Simulation summary

Crystal	Space group	System	Method	Remark	Seebeck coefficient α for a doping density of 1e+18/cm³ at room temperature [μV/K]	Seebeck coefficient α for a doping density of 1e+19/cm³ at room temperature [μV/K]	Seebeck coefficient α for a doping density of 1e+20/cm³ at room temperature [μV/K]	Seebeck coefficient α for a doping density of 1e+21/cm³ at room temperature [μV/K]
orthorhombic As1 Ir1 Se1	Pca2_1, #29	p-type carriers	HSE06 + spin-orbit coupling	-	586	391	212	68
monoclinic C3 N6 Y2	C2/m, #12	electron transport	r²SCAN + spin-orbit coupling	-	-595	-397	-199	-36
monoclinic C8H10CdK2N2	C2/c, #15	p-type carriers	HSE06 + spin-orbit coupling	-	672	474	274	65
rhombohedral B6 Ca1 O18 Sn1 Sr6	R-3, #148	p-type carriers	r²SCAN + spin-orbit coupling	The holes are so heavy that they may hop rather than move in bands, which the calculation assumes	791	593	395	199